DFT results

At the r2SCAN+U level, GdYV2O8 (I-4m2, No. 119) (remark: the magnetic order is undecided) shows a total spin moment of 7.00 μB/formula unit. According to r²SCAN, EuAl2Te4 (I422, No. 97) has a magnetic moment per formula unit of 0.00 μB. At the r²SCAN level, PbO (P4/nmm, No. 129) shows a net moment of 0.00 μB/formula unit. According to r2SCAN+U+rVV10, Ba4CrO5 (Cmcm, No. 63) has a total magnetic moment per formula unit of 0.00 μB. At the BLYP level, Fe2Ru3Co4Ni (Pm, No. 6) (remark: another spin order may be lower) shows a total spin moment per formula unit of 10.19 μB. According to LDA+U, BaMnWO6 (P312) has a net moment per formula unit of 3.00 μB. According to TASK, FeZnPb2O6 (R3, No. 146) (remark: other calculations of this phase find no net moment) has a net magnetic moment per f.u. of 4.11 μ_B. According to rev-vdW-DF2, GaTeI (Pmn2_1, No. 31) has a magnetic moment per formula unit of 0.00 μB. At the HSE06 level, TlCuBiCl6 (C2) (remark: other calculations of this phase find no net moment) shows a net moment of 1.00 μB/formula unit. According to PBE, Heusler Co2MnSi has a magnetic moment per formula unit of 5.0 μB. According to r²SCAN, B2 HfCo has a net magnetic moment per f.u. of 0.98 μ_B. According to r2SCANh, AuScS2 (R-3m, No. 166) has a magnetic moment of 0.00 μB per formula unit. According to r2SCAN+rVV10, Ti2RuO7 (Cm, No. 8) (remark: the magnetic order is undecided) has a total spin moment of 1.40 μB/formula unit. According to PBE, V2MoB6 (C2/m, No. 12) has a total spin moment of 0.00 μB/formula unit. At the PBEsol level, Ac4AsSe3 (Pm-3m, No. 221) shows a magnetic moment per formula unit of 0.00 μB. At the r²SCAN level, Fe5B2Ga (I4/mcm, No. 140) shows a total magnetic moment per formula unit of 11.78 μB.